Simulation summary

## ordered Al0.875In0.125 (#225)
PET-OMAD-S (machine-learned potential) results
conventional cell volume: 555.6 Å³
number of atoms in the cell: 32